DFT results

revPBE+D3 predicts that NbCuK$_2$S$_4$ (Fddd) has a unit-cell volume of 1588 Å³, a number of formula units Z of 8 and a volume per atom of 24.82 Å³. rSCAN gives WZrTaSi$_6$ (Fmm2) a conventional cell volume of 531.2 Å³, a number of formula units Z of 4 and a volume per atom of 14.76 Å³. r2SCAN+rVV10 predicts that TiRb$_2$At$_6$ (Fm$\bar{3}$m) has a unit cell volume of 1554 Å³, a number of formula units Z of 4 and a volume per atom of 43.17 Å³. PBEsol gives MnCd$_2$S$_3$ (P6$_3$mc) (remark: not the ground state) a unit cell volume of 281.4 Å³, a number of formula units Z of 2 and a volume per atom of 23.45 Å³. r²SCAN gives Ga$_{11}$AgO$_{12}$F$_{12}$ (C2) a conventional cell volume of 782.6 Å³ and a number of atoms in the cell of 72. PBE predicts that Nb$_4$C$_5$ (I4/m) has a volume of the unit cell of 220.8 Å³ and a number of formula units Z of 2. r²SCAN predicts that Al$_{16}$Pd$_7$Sc$_6$ (Fm$\bar{3}$m) has a cell volume (Z = 4) of 1911 Å³. HSE06+D3(BJ) predicts that Zr$_2$Se$_3$Te (P3m1) has a cell volume V of 148.6 Å³ and a number of formula units Z of 1.